Calculated properties

- tetragonal Sr4As2O in I4/mmm: r²SCAN + SOC undoped Seebeck coefficient with scattering by density of states (900 K) -810 μV/K
- hexagonal zinc monoxide in P6_3mc: r²SCAN + SOC (remark: The undoped crystal's own electrons and holes change the coefficient by 10 μV/K or more up to 10¹⁸ per cm³ at 900 K, and the second set's often at heavier doping and lower temperature too. Those values hang on the gap, and on giving electrons and holes the same relaxation time. r2SCAN usually makes a gap too narrow. HSE06 gives these bands a gap of 2.45 eV) undoped Seebeck coefficient with scattering by density of states (900 K) -620 μV/K
- α-PbO in P4/nmm: r²SCAN + SOC undoped Seebeck coefficient with scattering by density of states (900 K) -811 μV/K
- Cu3SbS3 in P212121: r²SCAN + SOC (remark: The undoped crystal's own electrons and holes change the coefficient by 10 μV/K or more up to 10¹⁸ per cm³ at 900 K, and the second set's often at heavier doping and lower temperature too. Those values hang on the gap, and on giving electrons and holes the same relaxation time. r2SCAN usually makes a gap too narrow. HSE06 gives these bands a gap of 1.93 eV) undoped Seebeck coefficient with scattering by density of states (600 K) -120 μV/K, undoped Seebeck coefficient with scattering by density of states (900 K) -254 μV/K
- tetragonal AgCu2AsS4 in I-42m: r²SCAN + SOC (remark: The undoped crystal's own electrons and holes change the coefficient by 10 μV/K or more up to 10¹⁹ per cm³ at 600 K and up to 10²⁰ at 900 K, and the second set's often at heavier doping and lower temperature too. Those values hang on the gap, and on giving electrons and holes the same relaxation time. r2SCAN usually makes a gap too narrow. HSE06 gives these bands a gap of 1.21 eV) undoped Seebeck coefficient with scattering by density of states (300 K) -656 μV/K, undoped Seebeck coefficient with scattering by density of states (600 K) -321 μV/K, undoped Seebeck coefficient with scattering by density of states (900 K) -203 μV/K
- monoclinic Ag2In2TeS3 in C2: r²SCAN + SOC (remark: The undoped crystal's own electrons and holes change the coefficient by 10 μV/K or more up to 10¹⁹ per cm³ at 900 K, and the second set's often at heavier doping and lower temperature too. Those values hang on the gap, and on giving electrons and holes the same relaxation time. r2SCAN usually makes a gap too narrow. HSE06 gives these bands a gap of 1.29 eV) undoped Seebeck coefficient with scattering by density of states (600 K) -616 μV/K, undoped Seebeck coefficient with scattering by density of states (900 K) -391 μV/K
- hexagonal Dy2NiAs2 in P6_3/mmc: HSE06 undoped Seebeck coefficient with scattering by density of states (300 K) 15 μV/K, undoped Seebeck coefficient with scattering by density of states (600 K) 13 μV/K, undoped Seebeck coefficient with scattering by density of states (900 K) 15 μV/K
- Ag2IF·H2O in P21: r²SCAN + SOC undoped Seebeck coefficient with scattering by density of states (900 K) -816 μV/K
- orthorhombic Sr2MgSb2 in Cmc2_1: HSE06 + SOC undoped Seebeck coefficient with scattering by density of states (600 K) -718 μV/K, undoped Seebeck coefficient with scattering by density of states (900 K) -528 μV/K
- SrSn2As2 in R-3m: r²SCAN + SOC (remark: The undoped crystal's own electrons and holes change the coefficient by 10 μV/K or more up to 10¹⁹ per cm³ at 300 K, up to 10²⁰ at 600 K and up to 10²⁰ at 900 K, and the second set's often at heavier doping and lower temperature too. Those values, of which some even have their sign reversed, hang on the gap, and on giving electrons and holes the same relaxation time. r2SCAN usually makes a gap too narrow. HSE06 gives these bands a gap of 0.03 eV) undoped Seebeck coefficient with scattering by density of states (300 K) 36 μV/K, undoped Seebeck coefficient with scattering by density of states (600 K) 40 μV/K, undoped Seebeck coefficient with scattering by density of states (900 K) 41 μV/K
- orthorhombic LaAsTe in Pnma: r²SCAN + SOC (remark: The undoped crystal's own electrons and holes change the coefficient by 10 μV/K or more up to 10¹⁸ per cm³ at 300 K, up to 10¹⁹ at 600 K and up to 10²⁰ at 900 K, and the second set's often at heavier doping and lower temperature too. Those values hang on the gap, and on giving electrons and holes the same relaxation time. r2SCAN usually makes a gap too narrow. HSE06 gives these bands a gap of 0.39 eV) undoped Seebeck coefficient with scattering by density of states (300 K) -305 μV/K, undoped Seebeck coefficient with scattering by density of states (600 K) -155 μV/K, undoped Seebeck coefficient with scattering by density of states (900 K) -89 μV/K
- CuPS3 in P42/mnm: r²SCAN + SOC (remark: The undoped crystal's own electrons and holes change the coefficient by 10 μV/K or more up to 10¹⁸ per cm³ at 900 K, and the second set's often at heavier doping and lower temperature too. Those values hang on the gap, and on giving electrons and holes the same relaxation time. r2SCAN usually makes a gap too narrow) undoped Seebeck coefficient with scattering by density of states (900 K) 71 μV/K
- orthorhombic zirconium pentatelluride in Cmcm: r²SCAN + SOC (remark: The undoped crystal's own electrons and holes change the coefficient by 10 μV/K or more up to 10¹⁹ per cm³ at 300 K, up to 10²⁰ at 600 K and up to 10²⁰ at 900 K, and the second set's often at heavier doping and lower temperature too. Those values, of which some even have their sign reversed, hang on the gap, and on giving electrons and holes the same relaxation time. r2SCAN usually makes a gap too narrow. HSE06 gives these bands a gap of 0.07 eV) undoped Seebeck coefficient with scattering by density of states (600 K) 43 μV/K, undoped Seebeck coefficient with scattering by density of states (900 K) 60 μV/K
- monoclinic TeSe2 in C2: HSE06 + SOC undoped Seebeck coefficient with scattering by density of states (600 K) -759 μV/K, undoped Seebeck coefficient with scattering by density of states (900 K) -460 μV/K
- hexagonal CaCdPb in P-62m: r²SCAN + SOC (remark: The undoped crystal's own electrons and holes change the coefficient by 10 μV/K or more up to 10²⁰ per cm³ at 300 K, up to 10²¹ at 600 K and up to 10²¹ at 900 K, and the second set's often at heavier doping and lower temperature too. Those values, of which some even have their sign reversed, hang on the overlap, and on giving electrons and holes the same relaxation time. r2SCAN can close a real gap. HSE06 gives these bands no gap) undoped Seebeck coefficient with scattering by density of states (300 K) -27 μV/K, undoped Seebeck coefficient with scattering by density of states (600 K) -27 μV/K, undoped Seebeck coefficient with scattering by density of states (900 K) -25 μV/K
- monoclinic AgInGa4Te8 in C2: r²SCAN + SOC (remark: The undoped crystal's own electrons and holes change the coefficient by 10 μV/K or more up to 10¹⁸ per cm³ at 600 K and up to 10¹⁹ at 900 K, and the second set's often at heavier doping and lower temperature too. Those values, of which some even have their sign reversed, hang on the gap, and on giving electrons and holes the same relaxation time. r2SCAN usually makes a gap too narrow. HSE06 gives these bands a gap of 0.75 eV) undoped Seebeck coefficient with scattering by density of states (300 K) -568 μV/K, undoped Seebeck coefficient with scattering by density of states (600 K) -349 μV/K, undoped Seebeck coefficient with scattering by density of states (900 K) -262 μV/K
- monoclinic W2SeS3 in Pm: r²SCAN + SOC (remark: The undoped crystal's own electrons and holes change the coefficient by 10 μV/K or more up to 10¹⁸ per cm³ at 900 K, and the second set's often at heavier doping and lower temperature too. Those values hang on the gap, and on giving electrons and holes the same relaxation time. r2SCAN usually makes a gap too narrow. HSE06 gives these bands a gap of 1.39 eV) undoped Seebeck coefficient with scattering by density of states (600 K) 316 μV/K, undoped Seebeck coefficient with scattering by density of states (900 K) 310 μV/K
- monoclinic CdSiAsP in Cc: r²SCAN + SOC undoped Seebeck coefficient with scattering by density of states (900 K) -479 μV/K
- monoclinic SrCuSbOSe2 in P2_1/m: HSE06 + SOC undoped Seebeck coefficient with scattering by density of states (900 K) -933 μV/K
- orthorhombic Si2Te in Cmcm: HSE06 + SOC undoped Seebeck coefficient with scattering by density of states (300 K) -13 μV/K, undoped Seebeck coefficient with scattering by density of states (600 K) 0 μV/K, undoped Seebeck coefficient with scattering by density of states (900 K) 12 μV/K
- orthorhombic Ge4Se3S in Pmn2_1: HSE06 + SOC undoped Seebeck coefficient with scattering by density of states (600 K) -153 μV/K, undoped Seebeck coefficient with scattering by density of states (900 K) -65 μV/K
- monoclinic Cu2CdGeSe2S2 in C2: HSE06 + SOC undoped Seebeck coefficient with scattering by density of states (600 K) -988 μV/K, undoped Seebeck coefficient with scattering by density of states (900 K) -654 μV/K
- tetragonal Ag2InGaSe4 in I-4: r²SCAN + SOC (remark: The undoped crystal's own electrons and holes change the coefficient by 10 μV/K or more up to 10¹⁸ per cm³ at 600 K and up to 10¹⁹ at 900 K, and the second set's often at heavier doping and lower temperature too. Those values, of which some even have their sign reversed, hang on the gap, and on giving electrons and holes the same relaxation time. r2SCAN usually makes a gap too narrow. HSE06 gives these bands a gap of 1.15 eV) undoped Seebeck coefficient with scattering by density of states (600 K) -491 μV/K, undoped Seebeck coefficient with scattering by density of states (900 K) -311 μV/K
- tetragonal PbSnTe2 in P4/mmm: HSE06 + SOC undoped Seebeck coefficient with scattering by density of states (300 K) 4 μV/K, undoped Seebeck coefficient with scattering by density of states (600 K) 0 μV/K, undoped Seebeck coefficient with scattering by density of states (900 K) -8 μV/K